Within DFT-r2SCAN, In3Ga3AlAs7 (space group R3m) (on the lattice of In3Ga3AlP7) is found to have a calculated minimum direct band gap of 0.923 eV.

RhPd$_2$Zn$_5$ (space group I4/mmm) was studied in DFT-r2SCAN, where its B$_0$ equals 152 GPa.